First-principles data

* MoW3Os2Te8 (P1): DFT-HSE06 unit-cell volume 358.7 Å³, number of formula units Z 1, volume per atom 25.62 Å³
* MnGa4 (Im-3m, no. 229): DFT-r2SCAN unit cell volume 172.7 Å³, number of formula units Z 2